First-principles data

| Formula | Symmetry | Method | Unit-cell volume (Z = 2) [Å³] | Volume per atom [Å³] |
|---|---|---|---|---|
| AgTi | P-3m1 | PW91 | 70.47 | 17.62 |